Computed values

formula & symmetry & functional & result \\
\hline
rhombohedral BiGaO$_{3}$ & R3c, #161 & r2SCAN+rVV10 & magnetic moment per formula unit 0.00 μB \\
orthorhombic Fe$_{6}$Ni$_{5}$Zn & Cmmm, #65 & r2SCAN meta-GGA & net magnetisation 20.31 μB per formula unit \\